DFT results

orthorhombic CrAlF₅ (Immm, no. 71) by DFT (LDA) => volume of the conventional unit cell (Z = 2) 159.5 Å³, volume per atom 11.39 Å³